* Ti5SiSb2 [I4/mcm], (100) surface: RPBE Ead of H using RPBE -1.019 eV
* Sc3Ni2 [P4/mbm], slab: large: RPBE Ead of H using RPBE -0.84 eV
* Ca3Pd7B2(0001) [R-3m]: RPBE Ead of H using RPBE -0.39 eV
* Ag2CdSnTe3S(0 1 0) [Cm]: RPBE (remark: relaxed again to a volume 10% larger than its try's) Ead of H using RPBE 0.46 eV
* YPaAs2 [P63/mmc], (10-10) surface: RPBE Ead of H using RPBE -0.55 eV, CO adsorption energy (RPBE) -2.08 eV, ΔE(*H) − ΔE(*CO) (GGA-RPBE) 1.53 eV